formula  symmetry  functional  result
MgZnSe2  P3m1  GGA-PBEsol  unit cell volume (4 atoms) 97.04 Å³
Sc2InN3  I4/mmm, No. 139  GGA-PBE  unit cell volume (12 atoms) 145.2 Å³
PbSi4C4Sn  P3m1  HSE  volume of the conventional unit cell (Z = 1) 145.5 Å³
Mg2Cu2HfSiO8  C2/m, No. 12  r²SCAN  unit cell volume (Z = 2) 296.3 Å³; volume per atom 10.58 Å³
W  -  rSCAN  cell volume (2 atoms) 31.44 Å³
SrSnV2WO11  Pc, No. 7  r²SCAN  unit cell volume 937.6 Å³; number of atoms in the cell 64
BaRuIrAs2  I-4m2, No. 119  HISS  volume of the unit cell (10 atoms) 211.6 Å³
BeNiAl4O8  R-3m, No. 166  r2SCAN+U  unit cell volume (hexagonal axes) 741.7 Å³; number of formula units Z 6
ZrRuFeSi  Imm2, No. 44  GGA-PBEsol  volume of the conventional unit cell 109.2 Å³; number of formula units Z 2
BaThCl6  P4_2/m, No. 84  r2SCAN+rVV10  unit cell volume (Z = 2) 567.4 Å³
K2Ga3  I4/mmm, No. 139  r²SCAN  volume of the conventional unit cell 546.4 Å³; number of formula units Z 4
PdCl2  P6/m  GGA-PBE  conventional cell volume 668.3 Å³; number of formula units Z 6; volume per atom 37.13 Å³
Ca2Cu3Zn2  C2/m, No. 12  r²SCAN  unit cell volume (14 atoms) 261.4 Å³
EuSrTi2O6  P4/mmm  MACE-MPA-0 (machine-learned potential)  unit cell volume 122.7 Å³; number of atoms in the cell 10
TaP  Fm-3m, No. 225  PET-OMat-S (machine-learned potential)  cell volume (Z = 4) 129.4 Å³
CuMgZn8S9I  Pmc2_1, No. 26  r2SCAN+rVV10  conventional cell volume 826.4 Å³; number of atoms in the cell 40
Ta3V2B6  Cmmm, No. 65  r²SCAN  unit cell volume 217.4 Å³; number of formula units Z 2
ZrNi5  Cmmm, No. 65  r2SCAN+SOC  conventional cell volume (Z = 2) 144.4 Å³; volume per atom 12.03 Å³
simple cubic Bi  Pm-3m  DFT-LDA  conventional cell volume (1 atom) 32.79 Å³; volume per atom 32.79 Å³
L12 TiCo3  Pm-3m, No. 221  PET-OMat-S (machine-learned potential)  cell volume V (4 atoms) 45.64 Å³
Bi2In2Te3Se2  R-3m, No. 166  r2SCAN+rVV10  unit cell volume (hexagonal axes, 27 atoms) 882.6 Å³; volume per atom 32.69 Å³
BiAlO3  R3m, No. 160  SevenNet-0 (machine-learned potential)  volume of the conventional unit cell (hexagonal axes, Z = 3) 171.8 Å³
PtSe  R-3m, No. 166  optB88-vdW  volume of the unit cell (hexagonal axes) 250.8 Å³; number of atoms in the cell 12
Zn3Hg3Se2Te4  P3m1  Stillinger-Weber (force field)  unit-cell volume (12 atoms) 343.9 Å³